Simulation summary

crystal & symmetry & theory & result \\
\hline
BaMg2Sb2O8 & R-3 & PET-OMat-S+D3(BJ) (machine-learned potential) & unit cell volume (hexagonal axes, 39 atoms) 555.7 Å³; volume per atom 14.25 Å³ \\
MgCdZn2Te4 & No. 121 & r2SCAN+rVV10 & unit cell volume 498.7 Å³; number of formula units Z 2; volume per atom 31.17 Å³ \\
anti-K2NiF4-type Ca4Sb2O & - & DFT-r2SCAN & unit cell volume 357.4 Å³; number of formula units Z 2; volume per atom 25.53 Å³ \\
CoMnO(AsO4) & No. 15 & DFT-r2SCAN & unit cell volume 379.2 Å³; number of atoms in the cell 32 \\